DFT results

Calculations on ytterbium tin germanide (Yb2SnGe2) (space group P4/mbm, #127) with r2SCAN yield a reflectance at a wavelength of 450 nm of 52 %, a reflectance at a wavelength of 550 nm of 58 %, a reflectance at a wavelength of 633 nm of 55 % and a reflectance at a wavelength of 650 nm of 54 %.